With r²SCAN, we obtain for intermetallic Au₂ZnIn (Pmmn, No. 59) a states at Fermi level with spin-orbit coupling of 0.32 per eV per atom.
Calculations on intermetallic TaPt₈Al₂ (C2/m, No. 12) with r²SCAN yield a states at Fermi level with spin-orbit coupling of 0.59 per eV per atom and a cohesive energy with spin-orbit coupling of 5.78 eV/atom.
Calculations on intermetallic YMgZr₂Ir₄ (R3̄m, No. 166) with r²SCAN yield a states at Fermi level with spin-orbit coupling of 0.51 per eV per atom and a cohesive energy with spin-orbit coupling of 6.10 eV/atom.
With r²SCAN, we obtain for intermetallic Cu₂Au (Pnma, No. 62) a states at Fermi level with spin-orbit coupling of 0.31 per eV per atom.
With r²SCAN, we obtain for intermetallic Rh₂PtIn (I4/mmm, No. 139) a states at Fermi level with spin-orbit coupling of 1.21 per eV per atom.
With r²SCAN, we obtain for intermetallic Eu₃Au (Pnma, No. 62) a states at Fermi level with spin-orbit coupling of 1.13 per eV per atom.
With r2SCAN+rVV10, we obtain for intermetallic Ba₂SnBi₃ (Pnma, No. 62) a states at Fermi level with spin-orbit coupling of 0.40 per eV per atom.
Calculations on intermetallic Hf₃NiGa₂Al₃ (P6̄2m, No. 189) with r²SCAN yield a states at Fermi level with spin-orbit coupling of 0.61 per eV per atom.
Calculations on intermetallic Ti₄VIr₃ (Pmmm, No. 47) with r²SCAN yield a states at Fermi level with spin-orbit coupling of 0.54 per eV per atom and a cohesive energy with spin-orbit coupling of 6.09 eV/atom.
Calculations on intermetallic CaAuInGa (Amm2, No. 38) with r²SCAN yield a states at Fermi level with spin-orbit coupling of 0.27 per eV per atom.
With r2SCAN+rVV10, we obtain for La4SbAs2S (Imma) a states at Fermi level with spin-orbit coupling of 0.29 per eV per atom.
With r²SCAN, we obtain for YPd8Au2 (C2/m) a states at Fermi level with spin-orbit coupling of 0.65 per eV per atom.